compound, symmetry, functional, result
La2 N2 Se1, C2/c, HSE06+SOC, "relaxation-time-normalized electrical conductivity of the undoped crystal along its most conductive axis at 900 K 0.0087 ×10¹⁸ per Ω m s; electrical conductivity divided by relaxation time (undoped, second-best conducting axis, 900 K) 0.0051 ×10¹⁸ per Ω m s; undoped σ/τ along the least conducting axis at 900 K 0.0020 ×10¹⁸ per Ω m s"
intermetallic YRhPd4, Cmmm, DFT-r2SCAN, mean Y Bader volume 15.5 Å3; mean Pd Bader volume 17.8 Å3; mean Rh Bader volume 18.1 Å3
niobium molybdenum sulfide (NbMoS4), Cmm2, r2SCAN+rVV10 shifted to the HSE06 gap, calculated optical absorption onset relative to E_g 0.22 eV; direct absorption onset at α = 10 μm⁻¹ 0.75 eV; direct contribution to the absorption coefficient at 589 nm 1.4 per μm; ideal solar cell efficiency for a 0.5 μm thick absorber with direct absorption only 13.5 %
wurtzite GaAs, P63mc, HSE06+SOC, "a-axis Seebeck coefficient α_a (undoped, T = 600 K) -756 μV/K; a-axis Seebeck coefficient α_a (undoped, T = 900 K) -529 μV/K; intrinsic c-axis thermopower at 600 K -760 μV/K; intrinsic c-axis thermopower at 900 K -521 μV/K"